rev-vdW-DF2 run on Pb4H8N2S2 in C2/c finished: unit cell volume = 1102 Å³, number of formula units Z = 4